DFT results

Within hybrid DFT (HSE06), MgAgGaTe₃ (space group Cm) is found to have a unit cell volume (12 atoms) of 382.5 Å³. Within TPSS, Y₂PdAg (space group Fm3̄m) is found to have a volume of the conventional unit cell of 358.8 Å³, a number of formula units Z of 4 and a volume per atom of 22.43 Å³. YNiGe2 (space group Cmcm) was studied in PET-OMAD-S (machine-learned potential), where its conventional cell volume (16 atoms) equals 275.6 Å³. YRh4Ga3 (space group P4/mmm) was studied in DFT (r2SCAN), where its conventional cell volume equals 120.2 Å³, its number of atoms in the cell equals 8 and its volume per atom equals 15.03 Å³. Within PET-OMat-S (machine-learned potential), Ca₈Pt (space group Fm3̄m) is found to have a volume of the conventional unit cell of 1413 Å³, a number of atoms in the cell of 36 and a volume per atom of 39.24 Å³. LiVO₂(OH)₂ (space group Fdd2) was studied in DFT (r2SCAN), where its unit-cell volume (Z = 8) equals 596.5 Å³ and its volume per atom equals 9.320 Å³. ordered VMn₂Ge₀.₅Si₀.₅ (space group I4mm) was studied in MACE-MPA-0 (machine-learned potential), where its cell volume V equals 378.2 Å³, its number of atoms in the cell equals 32 and its volume per atom equals 11.82 Å³. Within DFT-PBEsol, PtNiGe (space group Pmmn) is found to have a conventional cell volume of 82.01 Å³ and a number of atoms in the cell of 6.